Calculated properties

- PtGe2 [Fm-3m]: linear response in r2SCAN electron-phonon coupling λ in r2SCAN 0.70
- tetragonal CeRhPt4Si [P4/mmm, tetragonal]: linear response in r2SCAN electron-phonon coupling λ in r2SCAN 0.11
- tetragonal PtZnGe [P42/mmc, tetragonal]: linear response in r2SCAN electron-phonon coupling λ in r2SCAN 0.86
- cubic AuTlPb [F-43m, cubic]: linear response in r2SCAN electron-phonon coupling λ in r2SCAN 0.84
- tetragonal PtPb4 [P4/nbm, tetragonal]: linear response in r2SCAN electron-phonon coupling λ in r2SCAN 0.93